DFT results

Task: estimate the DFT-r2SCAN result for Ta2Nb5 in R-3m.
Answer: energy above hull 4 meV/atom, cohesive energy 6.87 eV/atom, states at Fermi level 1.35 per eV per atom, unenhanced Sommerfeld coefficient 22.33 mJ/(mol K²), density 10.88 g/cm³ and formation energy with spin-orbit coupling -0.002 eV/atom

Task: estimate the DFT-r2SCAN result for La11Co5In in C2/m.
Answer: energy above hull 90 meV/atom, cohesive energy 4.13 eV/atom, states at Fermi level 0.74 per eV per atom, unenhanced Sommerfeld coefficient 29.8 mJ/(mol K²) and density 6.59 g/cm³

Q: What does r2SCAN+rVV10 give for Ca4RhCuZn2 in P-6m2?
A: The energy above hull is 40 meV/atom, the cohesive energy is 3.02 eV/atom, the states at Fermi level is 0.62 per eV per atom, the unenhanced Sommerfeld coefficient is 11.76 mJ/(mol K²) and the density is 3.44 g/cm³.

Q: What does r2SCAN+rVV10 give for K2YUS4 in P2/m?
A: The energy above hull is 8 meV/atom, the cohesive energy is 5.05 eV/atom, the states at Fermi level is 0.10 per eV per atom, the unenhanced Sommerfeld coefficient is 1.84 mJ/(mol K²), the density is 4.24 g/cm³ and the formation energy with spin-orbit coupling is -1.974 eV/atom.

Q: What does r2SCAN+rVV10 give for BaPtBi in P-6m2?
A: The energy above hull is 15 meV/atom, the cohesive energy is 4.49 eV/atom, the states at Fermi level is 0.76 per eV per atom, the unenhanced Sommerfeld coefficient is 5.37 mJ/(mol K²), the density is 9.74 g/cm³ and the formation energy with spin-orbit coupling is -0.808 eV/atom.

Task: estimate the DFT-r2SCAN result for Ni3Zn2Si in Cmmm.
Answer: energy above hull 18 meV/atom, cohesive energy 3.95 eV/atom, states at Fermi level 0.45 per eV per atom, unenhanced Sommerfeld coefficient 6.30 mJ/(mol K²) and density 8.17 g/cm³

Task: estimate the DFT-r2SCAN result for AgAu2Zn2 in P4/mbm.
Answer: energy above hull 30 meV/atom, cohesive energy 2.70 eV/atom, states at Fermi level 0.26 per eV per atom, unenhanced Sommerfeld coefficient 3.00 mJ/(mol K²), density 12.66 g/cm³ and formation energy with spin-orbit coupling -0.174 eV/atom

Q: What does DFT-r2SCAN give for Sc2Mg2Fe in I4/mmm?
A: The energy above hull is 31 meV/atom, the cohesive energy is 3.27 eV/atom, the states at Fermi level is 0.62 per eV per atom, the unenhanced Sommerfeld coefficient is 7.30 mJ/(mol K²) and the density is 3.13 g/cm³.

Q: What does DFT-r2SCAN give for La2ScAlO in P4/mmm?
A: The energy above hull is 58 meV/atom, the cohesive energy is 5.11 eV/atom, the states at Fermi level is 1.05 per eV per atom, the unenhanced Sommerfeld coefficient is 12.30 mJ/(mol K²) and the density is 5.29 g/cm³.

Q: What does DFT-r2SCAN give for Fe4AuAl5 in P4/mmm?
A: The energy above hull is 87 meV/atom, the cohesive energy is 4.23 eV/atom, the states at Fermi level is 0.41 per eV per atom, the unenhanced Sommerfeld coefficient is 9.7 mJ/(mol K²), the density is 7.10 g/cm³ and the formation energy with spin-orbit coupling is -0.229 eV/atom.

Q: What does DFT-r2SCAN give for Ti4Co3Ni in R-3m?
A: The energy above hull is 25 meV/atom, the cohesive energy is 5.08 eV/atom, the states at Fermi level is 0.61 per eV per atom, the unenhanced Sommerfeld coefficient is 11.52 mJ/(mol K²) and the density is 6.62 g/cm³.

Task: estimate the DFT-r2SCAN result for Ni3Rh8 in C2/m.
Answer: energy above hull 40 meV/atom, cohesive energy 5.19 eV/atom, states at Fermi level 1.23 per eV per atom, unenhanced Sommerfeld coefficient 32.0 mJ/(mol K²) and density 11.56 g/cm³

Task: estimate the DFT-r2SCAN result for Mg2Pt5Sb in Pbam.
Answer: energy above hull 0.0 meV/atom, cohesive energy 4.97 eV/atom, states at Fermi level 0.43 per eV per atom, unenhanced Sommerfeld coefficient 8.00 mJ/(mol K²), density 14.92 g/cm³ and formation energy with spin-orbit coupling -0.630 eV/atom

Q: What does r2SCAN+U give for Sr6FeIr2O12 in C2/m?
A: The energy above hull is 0.0 meV/atom, the states at Fermi level is 0.07 per eV per atom, the unenhanced Sommerfeld coefficient is 3.6 mJ/(mol K²), the density is 6.64 g/cm³ and the formation energy with spin-orbit coupling is -2.408 eV/atom.

Q: What does DFT-r2SCAN give for Na2CeTiS4 in P2/m?
A: The energy above hull is 73 meV/atom, the cohesive energy is 4.60 eV/atom, the states at Fermi level is 0.40 per eV per atom, the unenhanced Sommerfeld coefficient is 7.44 mJ/(mol K²) and the density is 3.45 g/cm³.

Task: estimate the DFT-r2SCAN result for SrPt3Ge in I4mm.
Answer: energy above hull 14 meV/atom, cohesive energy 5.35 eV/atom, states at Fermi level 0.27 per eV per atom, unenhanced Sommerfeld coefficient 3.15 mJ/(mol K²), density 12.83 g/cm³ and formation energy with spin-orbit coupling -0.771 eV/atom

Task: estimate the DFT-r2SCAN result for MnSn in P63/mmc.
Answer: energy above hull 65 meV/atom, cohesive energy 3.23 eV/atom, states at Fermi level 0.36 per eV per atom, unenhanced Sommerfeld coefficient 1.68 mJ/(mol K²), density 6.94 g/cm³ and formation energy with spin-orbit coupling 0.013 eV/atom

Q: What does r2SCAN+U+rVV10 give for Cu2HgI5 in P1?
A: The energy above hull is 85 meV/atom, the states at Fermi level is 0.26 per eV per atom, the unenhanced Sommerfeld coefficient is 4.88 mJ/(mol K²), the density is 5.85 g/cm³ and the formation energy with spin-orbit coupling is -0.234 eV/atom.

Task: estimate the DFT-r2SCAN result for La2AgAu3 in Fmmm.
Answer: energy above hull 8 meV/atom, cohesive energy 4.25 eV/atom, states at Fermi level 0.74 per eV per atom, unenhanced Sommerfeld coefficient 10.44 mJ/(mol K²), density 11.1 g/cm³ and formation energy with spin-orbit coupling -0.768 eV/atom

Task: estimate the DFT-r2SCAN result for Sc3Pd4Sn4 in Immm.
Answer: energy above hull 87 meV/atom, cohesive energy 4.50 eV/atom, states at Fermi level 0.66 per eV per atom, unenhanced Sommerfeld coefficient 17.2 mJ/(mol K²), density 7.77 g/cm³ and formation energy with spin-orbit coupling -0.722 eV/atom

Q: What does r2SCAN+rVV10 give for BaSr3Sb3 in P213?
A: The energy above hull is 50 meV/atom, the cohesive energy is 3.58 eV/atom, the states at Fermi level is 0.91 per eV per atom, the unenhanced Sommerfeld coefficient is 15.05 mJ/(mol K²), the density is 4.97 g/cm³ and the formation energy with spin-orbit coupling is -1.241 eV/atom.

Task: estimate the DFT-r2SCAN result for Pd8AgAs2 in Cm.
Answer: energy above hull 38 meV/atom, cohesive energy 4.02 eV/atom, states at Fermi level 0.43 per eV per atom, unenhanced Sommerfeld coefficient 11.2 mJ/(mol K²) and density 10.67 g/cm³

Q: What does r2SCAN+rVV10 give for Ba5Sn2Bi5 in C2/m?
A: The energy above hull is 68 meV/atom, the cohesive energy is 3.45 eV/atom, the states at Fermi level is 0.32 per eV per atom, the unenhanced Sommerfeld coefficient is 9.0 mJ/(mol K²), the density is 6.95 g/cm³ and the formation energy with spin-orbit coupling is -0.877 eV/atom.

Task: estimate the DFT-r2SCAN result for Sc2ZrGa in Pmma.
Answer: energy above hull 89 meV/atom, cohesive energy 4.47 eV/atom, states at Fermi level 0.79 per eV per atom, unenhanced Sommerfeld coefficient 7.48 mJ/(mol K²) and density 4.89 g/cm³